DFT results

Calculations on Hf6NbCr2In3 [Cmmm] with r2SCAN+rVV10 yield a cell volume of 465.6 Å³, a number of formula units Z of 2 and a volume per atom of 19.40 Å³.
With MACE-MPA-0 (machine-learned potential), we obtain for MnFe4 [Fmmm] a conventional cell volume of 230.9 Å³ and a number of formula units Z of 4.
Calculations on SiGe [Pmma] with GGA-PBE yield a unit cell volume (4 atoms) of 88.31 Å³ and a volume per atom of 22.08 Å³.
With GGA-PBEsol, we obtain for VNi3Se4 [Ima2] a unit cell volume (Z = 4) of 573.5 Å³ and a volume per atom of 17.92 Å³.
With r²SCAN, we obtain for Si5CGe4 [I-4m2] a unit cell volume (Z = 2) of 374.6 Å³.
With PET-OMat-S (machine-learned potential), we obtain for In4P2AsBi [P1] a volume of the unit cell (Z = 1) of 243.1 Å³.
Calculations on hexagonal WC [P-6m2] with GGA-PBEsol yield a unit cell volume of 20.57 Å³ and a number of formula units Z of 1.
With r²SCAN, we obtain for BaPbNb2O6 [I4/mmm] a unit cell volume of 271.4 Å³ and a number of atoms in the cell of 20.
Calculations on ScSbSe3 [P2_1/m] with WC yield a unit cell volume (Z = 2) of 264.3 Å³.
With DFT-LDA, we obtain for GeBiSbSe4 [I-4m2] a volume of the unit cell of 369.5 Å³ and a number of formula units Z of 2.
Calculations on BaPtSn3 [I4mm] with r²SCAN yield a volume of the unit cell of 271.5 Å³ and a number of formula units Z of 2.
With GGA-PBE, we obtain for hexagonal La2O2S [P-3m1] a cell volume V (5 atoms) of 99.55 Å³.
Calculations on AgClBr2 [C2/m] with PET-OMAD-S (machine-learned potential) yield a unit-cell volume of 217.7 Å³ and a number of formula units Z of 2.
With GGA-PBEsol, we obtain for OsAl2 [I4/mmm] a unit-cell volume of 82.68 Å³ and a number of formula units Z of 2.
Calculations on mercury(I) oxide [C2/c] with r2SCAN+rVV10 yield a volume of the conventional unit cell of 231.7 Å³ and a number of formula units Z of 4.
With MACE-MPA-0 (machine-learned potential), we obtain for Al4CO4 [Cmc21] a volume of the unit cell of 453.3 Å³ and a number of atoms in the cell of 36.
Calculations on VGeSb [I4mm] with SCAN yield a conventional cell volume of 100.7 Å³ and a number of formula units Z of 2.
With r²SCAN, we obtain for Pb3P4O13 [P1] a unit cell volume of 279.6 Å³ and a number of atoms in the cell of 20.
With GGA-PBEsol, we obtain for cubic spinel MgV2O4 (remark: not the ground state) a unit-cell volume (Z = 8) of 581.8 Å³ and a volume per atom of 10.39 Å³.
With HSE06+D3, we obtain for LaNi12B6 [Cmc2_1] a volume of the unit cell of 740.2 Å³ and a number of formula units Z of 4.
With SCAN+rVV10, we obtain for CuAl3As2Se2 [P-4m2] a unit cell volume (8 atoms) of 176.0 Å³.
With SevenNet-l3i5 (machine-learned potential), we obtain for Hf6GaBi2 [P-62m] (remark: doubtful: it relaxed to a cell whose proportions differ from the given one's by over 8%) a unit cell volume (9 atoms) of 201.3 Å³ and a volume per atom of 22.37 Å³.
Calculations on Ta5Mo [Cmmm] with PET-OMat-S (machine-learned potential) yield a unit cell volume of 213.4 Å³, a number of atoms in the cell of 12 and a volume per atom of 17.78 Å³.
Calculations on Ca3AsCl3 [Pm-3m] with r2SCAN+rVV10 yield a unit-cell volume (Z = 1) of 186.7 Å³.